DFT results

| formula | symmetry | functional | result |
|---|---|---|---|
| MgTe2Zn | #156 | DFT-PBEsol | unit cell volume (4 atoms) 122.4 Å³; volume per atom 30.61 Å³ |
| Cu3S3SeV | #160 | DFT-r2SCAN | unit cell volume (hexagonal axes) 479.3 Å³; number of atoms in the cell 24; volume per atom 19.97 Å³ |
| S5Ta2TeW | #8 | rVV10 | unit cell volume 380.0 Å³; number of atoms in the cell 18 |
| BiO8SbV2 | #3 | r2SCAN+D3(BJ)-ATM | unit cell volume (Z = 1) 186.0 Å³ |
| rock-salt SnTe | Fm-3m | DFT-PBEsol | unit cell volume 248.7 Å³; number of atoms in the cell 8; volume per atom 31.09 Å³ |
| Hg3SeTe4Zn2 | #44 | Stillinger-Weber (force field) | unit cell volume 605.7 Å³; number of formula units Z 2 |
| Pt2Se5TeV | #8 | MACE-MPA-0 (machine-learned potential) | unit cell volume (Z = 2) 425.0 Å³; volume per atom 23.61 Å³ |
| ErZrC2 | R-3m | DFT-r2SCAN | unit cell volume (hexagonal axes, 12 atoms) 169.3 Å³ |
| Rb2FeNpO6 | Fm-3m | r2SCAN+U | unit cell volume 554.0 Å³; number of atoms in the cell 40 |
| CdClI | #12 | PBEsol+D3(BJ) | unit cell volume 335.4 Å³; number of formula units Z 4 |
| Fe2Pt2Ni3 | Cmmm | EAM (force field) | unit cell volume 164.6 Å³; number of formula units Z 2 |
| Mg4HgZnO6 | C2/m | SevenNet-0+D3(BJ) (machine-learned potential) | unit cell volume 250.1 Å³; number of formula units Z 2 |
| K2Tl3InBr6 | C2 | PET-OMat-S (machine-learned potential) | unit cell volume (24 atoms) 919.6 Å³ |
| Cr2N5Ti3 | #12 | PET-OMat-S (machine-learned potential) | unit cell volume (20 atoms) 184.9 Å³ |
| LiNbOS | #6 | DFT-PBE | unit cell volume 128.8 Å³; number of formula units Z 2 |
| Al7N8Y | #123 | MACE-MPA-0 (machine-learned potential) | unit cell volume 152.9 Å³; number of atoms in the cell 16 |